DFT results

* Ta3AlC2 MAX phase: HSE06 frequency of the lowest Γ-point optical mode (negative values denote imaginary frequencies) 50.73 cm-1
* La2ScSn (space group P4/mmm, No. 123): r²SCAN absorption cross section per particle volume (C_abs/V) for a small sphere immersed in water, 400 to 700 nm 18 μm²/μm³, absorption cross section per particle volume (C_abs/V) for a small sphere immersed in water, 700 to 1350 nm 5.7 μm²/μm³
* C7H12O2 (space group P21, No. 4): r2SCAN+rVV10 formation energy relative to the convex hull 109 meV per atom, cohesive energy 4.49 eV per atom, theoretical density 1.26 g cm⁻³
* W3Cd on amorphous Al2O3: r²SCAN (remark: a learned potential made the glass; this method failed a lab check: effective work function on HfO₂) effective work function of the metal on the dielectric 4.13 eV
* K2Ti2Se5 (space group C2/c): r2SCAN+rVV10 shifted to the HSE06 gap refractive index n (λ → ∞) 2.72, ion-clamped dielectric constant 7.41, RI at 589 nm 3.97, static electronic birefringence 0.197, birefringence (λ = 589 nm) 1.311, threshold energy for direct absorption of 1 per micrometer 1.95 eV
* Ba2MgGe2O7 (space group P-421m): r²SCAN thermal pressure slope ∂Pth/∂T along a at 300 K 1.9 MPa/K, temperature derivative of thermal pressure in the b direction at 300 K 1.9 MPa/K, compressive thermal stress along c per unit temperature rise in a fixed cell at 300 K 2.1 MPa/K
* Ca2MgPt4Si3 (space group P-4m2, No. 115): r²SCAN zz component of the Ca electric-field-gradient tensor in its principal axis system 1.44 ×10²¹ V/m², asymmetry parameter of the electric field gradient at Ca 0.12, Ca quadrupolar coupling constant CQ (absolute value) 1.42 MHz, highest Ca NQR frequency 0.303 MHz, zz component of the Mg electric-field-gradient tensor in its principal axis system 0.63 ×10²¹ V/m², asymmetry parameter of the electric field gradient at Mg 0.00
* C10H20I2Si2 (space group P-1): r2SCAN+rVV10 effective hole mass along a direction 9° from the a axis 1.2 m0, hole effective mass mh* at 10° from [010] 4.5 m0
* MgCdSi2P4 (space group I-4): GGA-PBEsol volume 20.8 Å^3/atom
* Mg2PdF8 (space group C2/m): r²SCAN K0 78 GPa
* theta-Al2O3, oxygen–aluminum divacancy: r²SCAN (remark: v_Al(-3) may not be converged) binding energy Eb (v_{Al}′′′ + v_{O}^{••} → (v_{Al}–v_{O})′, energy released on pairing) 4.65 eV, binding energy Eb (v_{Al}′′′ + v_{O}^{•} → (v_{Al}–v_{O})′′, energy released on pairing) 2.91 eV, binding energy Eb (v_{Al}′′′ + v_{O}^{×} → (v_{Al}–v_{O})′′′, energy released on pairing) 0.29 eV
* LaTi2Ni (space group P4/mmm): HSE06 volume 18.8 Å^3/atom
* PbNi(SeO3)2 (space group Cmc21, No. 36): r2SCAN+U specific heat at constant volume at 298 K 0.377 kJ/(kg K)
* DyTiO3Cl (space group C2/m, No. 12), holes in the valence band: r2SCAN + spin-orbit coupling S (900 K, doping 1e+18 cm⁻³) 835 μV K⁻¹, S (900 K, doping 1e+19 cm⁻³) 637 μV K⁻¹, S (900 K, doping 1e+20 cm⁻³) 439 μV K⁻¹, S (900 K, doping 1e+21 cm⁻³) 241 μV K⁻¹
* BaTe3 (space group P-421m, No. 113), n-type carriers: HSE06 + spin-orbit coupling peak relaxation-time-normalized power factor at 300 K 9.7 ×10¹⁰ W/(m K² s), peak relaxation-time-normalized power factor at 600 K 24 ×10¹⁰ W/(m K² s), peak relaxation-time-normalized power factor at 900 K 39 ×10¹⁰ W/(m K² s)
* Sc2Fe6Ge3 (space group P-62m, No. 189): r²SCAN (remark: metallic, and in good metals electrons carry most of the heat) K/μ 2.57, compressional wave velocity 5.11 km/s, transverse acoustic velocity 2.59 km/s, average sound velocity 2.90 km/s, characteristic Debye temperature Θ 351 K, minimum lattice thermal conductivity κ_min 0.94 W/mK